r2SCAN predicts that δ-tantalum oxide nitride (at 600 kelvin) has a median phonon MFP for thermal transport of 17 nm, a v_median of heat-carrying phonons of 2.8 km/s and a median lifetime of the phonons responsible for heat conduction of 4.9 ps.

r2SCAN gives KZnP (P6_3/mmc) (at 300 kelvin) a median phonon MFP for thermal transport of 21 nm, a v_median of heat-carrying phonons of 2.5 km/s and a median lifetime of the phonons responsible for heat conduction of 8.7 ps.

r2SCAN+rVV10 predicts that Sc2TeSe2 (Immm) (at 300 K) has a median phonon MFP for thermal transport of 30 nm, a v_median of heat-carrying phonons of 2.3 km/s and a median lifetime of the phonons responsible for heat conduction of 14 ps.

r2SCAN+U predicts that MnNbO3 (P-1) (at 300 kelvin) has a median phonon MFP for thermal transport of 40 nm, a v_median of heat-carrying phonons of 3.3 km/s and a median lifetime of the phonons responsible for heat conduction of 10 ps.

r2SCAN predicts that FeB-type zirconium monosilicide (at 600 kelvin) has a median phonon MFP for thermal transport of 54 nm, a v_median of heat-carrying phonons of 3.8 km/s and a median lifetime of the phonons responsible for heat conduction of 12 ps.

r2SCAN gives HfCoAs (F-43m) (at 600 kelvin) a median phonon MFP for thermal transport of 44 nm, a v_median of heat-carrying phonons of 2.7 km/s and a median lifetime of the phonons responsible for heat conduction of 15 ps.

r2SCAN gives fluorite-type PtSn2 (Fm-3m) (at 600 K) a median phonon MFP for thermal transport of 4.2 nm, a v_median of heat-carrying phonons of 1.6 km/s and a median lifetime of the phonons responsible for heat conduction of 2.7 ps.

r2SCAN gives Zr3Ge (P4_2/n) (at 600 kelvin) a median phonon MFP for thermal transport of 22 nm, a v_median of heat-carrying phonons of 2.7 km/s and a median lifetime of the phonons responsible for heat conduction of 7.4 ps.

r2SCAN+U gives ErCrTeO6 (P-31c) (at 300 K) a median phonon MFP for thermal transport of 63 nm, a v_median of heat-carrying phonons of 3.0 km/s and a median lifetime of the phonons responsible for heat conduction of 19 ps.

r2SCAN predicts that antimonic oxide (Sb2O5) (C2/c) (at 300 kelvin) has a median phonon MFP for thermal transport of 76 nm, a v_median of heat-carrying phonons of 3.3 km/s and a median lifetime of the phonons responsible for heat conduction of 20 ps.

r2SCAN gives KPt2S3 (R-3m) (at 300 kelvin) a median phonon MFP for thermal transport of 38 nm, a v_median of heat-carrying phonons of 2.1 km/s and a median lifetime of the phonons responsible for heat conduction of 17 ps.